Computed values

r2SCAN meta-GGA gives KU2N2Te2 in I4/mmm a maximum atomic magnetic moment μ$_{max}$ of 1.39 Bohr magnetons, a saturation magnetisation μ_0M_s of 0.21 T, a magnitude of the spin polarisation of the Fermi-level density of states of 100 % and an energy of the lowest non-ferromagnetic order relative to the ferromagnetic state of 6 meV per magnetic atom.

r2SCAN meta-GGA predicts that Er$_{3}$Fe$_{4}$Ge$_{4}$ in Immm (remark: 4f moments left out) has a maximum atomic magnetic moment μ$_{max}$ of 2.63 Bohr magnetons, a saturation magnetisation μ_0M_s of 0.00 T, a magnitude of the spin polarisation of the Fermi-level density of states of 0.00 % and an energy of the lowest non-ferromagnetic order relative to the ferromagnetic state of -79 meV per magnetic atom.

r2SCAN meta-GGA gives PbTi$_{14}$Sn$_{4}$TcO$_{40}$ in P-1 a maximum atomic magnetic moment μ$_{max}$ of 1.65 Bohr magnetons, a saturation magnetisation μ_0M_s of 0.00 T and an energy of the lowest non-ferromagnetic order relative to the ferromagnetic state of -3 meV per magnetic atom.

HSE06 hybrid DFT predicts that double perovskite Cs2NaMoCl6 in Fm-3m has a maximum atomic magnetic moment μ$_{max}$ of 2.09 Bohr magnetons, a saturation magnetisation μ_0M_s of 0.00 T and an energy of the lowest non-ferromagnetic order relative to the ferromagnetic state of -2 meV per magnetic atom.

r2SCAN meta-GGA gives Mg2CoGa3 in Cmcm (remark: the magnetic order is undecided) a maximum atomic magnetic moment μ$_{max}$ of 0.77 Bohr magnetons, a saturation magnetisation μ_0M_s of 0.00 T, a magnitude of the spin polarisation of the Fermi-level density of states of 0.00 % and an energy of the lowest non-ferromagnetic order relative to the ferromagnetic state of -3 meV per magnetic atom.

r²SCAN+rVV10 gives MnVSe$_{3}$F in R-3m (remark: the magnetic order is undecided) a maximum atomic magnetic moment μ$_{max}$ of 4.28 Bohr magnetons, a saturation magnetisation μ_0M_s of 0.53 T, a magnitude of the spin polarisation of the Fermi-level density of states of 80 % and an energy of the lowest non-ferromagnetic order relative to the ferromagnetic state of 0.0 meV per magnetic atom.

r²SCAN+rVV10 predicts that Mo$_{3}$PN$_{4}$ in Cm has a maximum atomic magnetic moment μ$_{max}$ of 1.13 Bohr magnetons, a saturation magnetisation μ_0M_s of 0.00 T, a magnitude of the spin polarisation of the Fermi-level density of states of 0.00 % and an energy of the lowest non-ferromagnetic order relative to the ferromagnetic state of -441 meV per magnetic atom.

r²SCAN+U predicts that Li12MnO7 in R-3m has a maximum atomic magnetic moment μ$_{max}$ of 4.30 Bohr magnetons, a saturation magnetisation μ_0M_s of 0.00 T and an energy of the lowest non-ferromagnetic order relative to the ferromagnetic state of -13 meV per magnetic atom.

r²SCAN+rVV10 gives NiAuO$_{2}$(NO$_{3}$) in P2$_{1}$/c a maximum atomic magnetic moment μ$_{max}$ of 1.57 Bohr magnetons, a saturation magnetisation μ_0M_s of 0.00 T and an energy of the lowest non-ferromagnetic order relative to the ferromagnetic state of -18 meV per magnetic atom.

r2SCAN meta-GGA gives Sr$_{2}$CoRh in R3m a maximum atomic magnetic moment μ$_{max}$ of 1.89 Bohr magnetons, a saturation magnetisation μ_0M_s of 0.00 T, a magnitude of the spin polarisation of the Fermi-level density of states of 0.00 % and an energy of the lowest non-ferromagnetic order relative to the ferromagnetic state of -11 meV per magnetic atom.

r2SCAN meta-GGA predicts that spinel zinc iron oxide has a maximum atomic magnetic moment μ$_{max}$ of 3.90 Bohr magnetons, a saturation magnetisation μ_0M_s of 0.00 T and an energy of the lowest non-ferromagnetic order relative to the ferromagnetic state of -34 meV per magnetic atom. Experiment gives it an ordered moment of 4 μB (spinel, for Fe, extrapolated to 0 K). Experiment gives ZnFe2O4 (spinel, Fd-3m) a saturation magnetisation of 0.088 T (film, nanostructure, sputtered, annealed 500 C in air, nanocrystalline, residual cation disorder, field in plane).

r²SCAN+rVV10 gives Ag$_{2}$RuBr$_{6}$ in R-3 a maximum atomic magnetic moment μ$_{max}$ of 1.08 Bohr magnetons, a saturation magnetisation μ_0M_s of 0.10 T, a magnitude of the spin polarisation of the Fermi-level density of states of 100 % and an energy of the lowest non-ferromagnetic order relative to the ferromagnetic state of 6 meV per magnetic atom.